{"compound": "Au10 Pt2 Sr1", "space_group": "Fmmm", "method": "r²SCAN", "states at the Fermi level [per eV per atom]": 0.27}
{"compound": "Ga3 La2 Ni4 Pd1", "space_group": "P-4m2", "method": "r²SCAN", "states at the Fermi level [per eV per atom]": 0.67}